orthorhombic Nb-V-Mo compound Nb2V3Mo3 (Immm, orthorhombic) / r2SCAN meta-GGA / cell volume (16 atoms): 243.5 Å³
monoclinic AlIn2GaN4 (aluminum indium gallium nitride) (Cm, monoclinic) / DFT (PBE) / cell volume (16 atoms): 215.6 Å³ / volume per atom: 13.48 Å³
monoclinic Fr2NaVF6 (francium sodium vanadium fluoride) (C2/m, monoclinic) / r²SCAN+U / cell volume: 718.4 Å³ / number of formula units Z: 4
tetragonal TlCs4I4Cl (I4, tetragonal) / PET-OMat-S (machine-learned potential) / cell volume: 1104 Å³ / number of atoms in the cell: 20
monoclinic AlGa3N3P (Pm, monoclinic) / DFT (PBEsol) / cell volume: 104.3 Å³ / number of formula units Z: 1
orthorhombic InGaPBi (P2221, orthorhombic) / PET-OMAD-S (machine-learned potential) / cell volume: 224.9 Å³ / number of formula units Z: 2
RbInP (C2/m) / r2SCAN meta-GGA / cell volume: 349.9 Å³ / number of atoms in the cell: 12 / volume per atom: 29.16 Å³
fluorite CaF2 / DFT-LDA / cell volume: 152.0 Å³ / number of formula units Z: 4 / volume per atom: 12.66 Å³
beta1-V2H / DFT (PBE) / cell volume (Z = 2): 57.84 Å³ / volume per atom: 9.640 Å³
rhombohedral Ba3La4O9 (barium lanthanum oxide) (R32, rhombohedral) / SevenNet-l3i5 (machine-learned potential) / cell volume (hexagonal axes): 966.4 Å³ / number of atoms in the cell: 48 / volume per atom: 20.13 Å³
monoclinic Y-Bi compound Y5Bi2 (C2/c, monoclinic) / r²SCAN+rVV10 / cell volume (28 atoms): 864.6 Å³ / volume per atom: 30.88 Å³
HfTiSe2Te2 (P3m1) / rev-vdW-DF2 / cell volume: 159.1 Å³ / number of formula units Z: 1 / volume per atom: 26.52 Å³
trigonal Mg-Zn-Al compound Mg12Zn7Al2 (P3, trigonal) / r2SCAN meta-GGA / cell volume (42 atoms): 776.6 Å³
YbCo2 (Fd-3m) / DFT (PBEsol) (remark: doubtful) / cell volume (24 atoms): 343.6 Å³
PtPdSi2 (Pmc21) / MACE-MPA-0 (machine-learned potential) / cell volume: 119.9 Å³ / number of formula units Z: 2
Sr3ZrSi2O9 (P21/c) / r2SCAN meta-GGA / cell volume: 861.6 Å³ / number of atoms in the cell: 60
orthorhombic Hg2Zn3S5 (mercury zinc sulfide) (Imm2, orthorhombic) / Stillinger-Weber (force field) / cell volume: 437.1 Å³ / number of atoms in the cell: 20
HfPtSi2 (Pmn21) / PET-OMAD-S (machine-learned potential) / cell volume: 121.7 Å³ / number of formula units Z: 2
monoclinic Cu7GeO8 (Cm, monoclinic) / rev-vdW-DF2 / cell volume: 354.3 Å³ / number of atoms in the cell: 32
orthorhombic GaTlSeTe (Fmmm, orthorhombic) / DFT-LDA / cell volume: 866.2 Å³ / number of atoms in the cell: 32
orthorhombic ZrTiGe2 (zirconium titanium germanide) (Pmn21, orthorhombic) / DFT (PBE) / cell volume: 141.1 Å³ / number of formula units Z: 2 / volume per atom: 17.64 Å³
hexagonal Ni-Sn compound Ni2Sn (P63/mmc, hexagonal) / DFT (PBEsol) / cell volume (Z = 2): 80.71 Å³ / volume per atom: 13.45 Å³
orthorhombic LiSmGe2 (lithium samarium germanide) (Pnma, orthorhombic) / r2SCAN meta-GGA / cell volume: 321.8 Å³ / number of atoms in the cell: 16
wurtzite-derived Zn2PN3 / DFT-LDA / cell volume: 243.7 Å³ / number of atoms in the cell: 24
NaBiZr2O6 (P4mm) / SevenNet-0 (machine-learned potential) / cell volume (10 atoms): 150.0 Å³ / volume per atom: 15.00 Å³
hexagonal Mn-Fe-Ga-Bi compound Mn3Fe3GaBi (P-6m2, hexagonal) / PET-OMat-S (machine-learned potential) / cell volume: 109.4 Å³ / number of atoms in the cell: 8
KCdCO3Cl (P-6m2) / DFT-LDA / cell volume (7 atoms): 109.6 Å³ / volume per atom: 15.65 Å³
orthorhombic AsHS2 (Pna21, orthorhombic) / r²SCAN+rVV10 / cell volume: 313.3 Å³ / number of atoms in the cell: 16
rhombohedral RbAu3Si (rubidium gold silicide) (R3m, rhombohedral) / HSE06 hybrid DFT / cell volume (hexagonal axes): 355.7 Å³ / number of atoms in the cell: 15 / volume per atom: 23.71 Å³
orthorhombic Ba5Cd4Zn6O15 (barium cadmium zinc oxide) (Immm, orthorhombic) / r2SCAN meta-GGA / cell volume (60 atoms): 862.8 Å³ / volume per atom: 14.38 Å³
monoclinic GaIn5As2N4 (Cm, monoclinic) / DFT (PBE) / cell volume: 454.5 Å³ / number of atoms in the cell: 24
HfPtBe (P63/mmc) / r2SCAN meta-GGA / cell volume: 91.74 Å³ / number of formula units Z: 2